Computed values

1. InSiTe$_3$ (C2/m, No. 12), at T = 600 K: r²SCAN+rVV10 cubic forces at classical thermal displacements percent of harmonic 26, four phonon percent of heat carrying phonons scattering 12, tunnelling percent of conductivity 11
2. LiHgPO4 (P-421m, tetragonal), 300 K: r²SCAN+rVV10 cubic forces at classical thermal displacements percent of harmonic 15, four phonon percent of heat carrying phonons scattering 15, tunnelling percent of conductivity 7
3. Ba$_2$RhTaO$_6$ (P6$_3$/mmc, No. 194), at T = 600 K: r2SCAN cubic forces at classical thermal displacements percent of harmonic 20, four phonon percent of heat carrying phonons scattering 11, tunnelling percent of conductivity 24
4. Mg$_3$TeSe$_2$ (Cc, No. 9), at T = 300 K: r²SCAN+rVV10 cubic forces at classical thermal displacements percent of harmonic 22, four phonon percent of heat carrying phonons scattering 14, tunnelling percent of conductivity 1
5. Ba3Fe2RhO9 (P63mc), at 300 K: r²SCAN+U cubic forces at classical thermal displacements percent of harmonic 18, four phonon percent of heat carrying phonons scattering 6, tunnelling percent of conductivity 14
6. MgCdSn2P4 (I-4), at 300 K: r²SCAN+rVV10 cubic forces at classical thermal displacements percent of harmonic 17, four phonon percent of heat carrying phonons scattering 15, tunnelling percent of conductivity 0.00
7. V$_3$WSe$_8$ (Cm, No. 8), at T = 300 K: r²SCAN+rVV10 cubic forces at classical thermal displacements percent of harmonic 14, four phonon percent of heat carrying phonons scattering 3, tunnelling percent of conductivity 1
8. Y$_2$VO$_4$(PO$_4$) (I-4m2, No. 119), at T = 300 K: r2SCAN cubic forces at classical thermal displacements percent of harmonic 13, four phonon percent of heat carrying phonons scattering 6, tunnelling percent of conductivity 4
9. Ti$_5$Al$_2$C$_3$ (R-3m, No. 166), at T = 300 K: r2SCAN cubic forces at classical thermal displacements percent of harmonic 12, four phonon percent of heat carrying phonons scattering 12, tunnelling percent of conductivity 1
10. CaHfSi$_2$O$_7$ (C2, No. 5), at T = 600 K: r2SCAN cubic forces at classical thermal displacements percent of harmonic 19, four phonon percent of heat carrying phonons scattering 26, tunnelling percent of conductivity 34
11. Co$_3$(C$_2$O$_4$)(SeO$_3$)$_2$ (C2/m, No. 12), at T = 600 K: r²SCAN+U cubic forces at classical thermal displacements percent of harmonic 19, four phonon percent of heat carrying phonons scattering 24, tunnelling percent of conductivity 27
12. MgRuO$_4$ (P2/c, No. 13), at T = 600 K: r2SCAN cubic forces at classical thermal displacements percent of harmonic 22, four phonon percent of heat carrying phonons scattering 10, tunnelling percent of conductivity 14
13. Ca$_5$MgS$_6$ (C2/m, No. 12), at T = 300 K: r2SCAN cubic forces at classical thermal displacements percent of harmonic 17, four phonon percent of heat carrying phonons scattering 17
14. VIrGe (F-43m, No. 216), at T = 600 K: r2SCAN cubic forces at classical thermal displacements percent of harmonic 19, four phonon percent of heat carrying phonons scattering 7, tunnelling percent of conductivity 1
15. Gd$_2$OSeF$_2$ (P6$_3$/m, No. 176), at T = 600 K: r2SCAN cubic forces at classical thermal displacements percent of harmonic 22, four phonon percent of heat carrying phonons scattering 9, tunnelling percent of conductivity 23
16. InSbO4 (P21/c), at 300 K: r2SCAN cubic forces at classical thermal displacements percent of harmonic 13, four phonon percent of heat carrying phonons scattering 4, tunnelling percent of conductivity 1